Computed values

At the r²SCAN level, tetragonal ZrV2B2 [I4/mmm] shows an unscreened Drude plasma energy of 4.91 eV, a lowest bare plasma energy over all polarisations of 4.68 eV, a ħω of the lowest plasmon of 20.25 eV, a solar absorptivity of the opaque material of 42 %, a luminous transmittance T_lum for a 10 nm thin film of 19 % and a width of the hyperbolic region of 0.00 eV.
At the PET-OMat-S (machine-learned potential) level, rhombohedral Sc6ZnHgN2 [R32] shows a ΔHf of -1.05 eV per atom.
According to PET-OMAD-S (machine-learned potential), MgCdHg2Se4 [P3m1] has a ΔHf of -0.54 eV per atom.
According to r²SCAN, tetragonal Pd6CuAs [I4/mmm] has an average Bader charge of Pd of -0.09 e, an average Bader charge of Cu of 0.32 e and an average Bader charge of As of 0.21 e.
According to r2SCAN+U+rVV10, RbCu2MoBr8 [P-1] has a conduction-band effective mass of 5.60 m_e.
At the r2SCAN with HSE06 band edges level, Ce_Zn in rhombohedral Zn2SeS [R3m] (at (0, 0, 0.49) on Wyckoff site 3a, growth optimized to form this defect) (remark: further charges may be stable) shows a defect formation energy ΔHD,q (q = +2, EF = EV) of 0.34 eV, a defect formation energy ΔHD,q (q = +1, EF = EV) of 0.21 eV and a defect formation energy ΔHD,q (q = 0, EF = EV) of 2.76 eV.
According to r²SCAN, monoclinic Ba3Ga2Al4 [C2/m] has an elastic stiffness C44 of 31.6 GPa, an elastic stiffness C55 of 22.3 GPa, an elastic stiffness C66 of 20.1 GPa, an elastic stiffness C15 of 1.5 GPa, an elastic stiffness C25 of -7.6 GPa and an elastic stiffness C35 of 1.0 GPa.
According to r²SCAN, Sc3Zr2In4 [C2/m] has a worst-axis ρ0λ of 57.7 ×10⁻¹⁶ Ω m².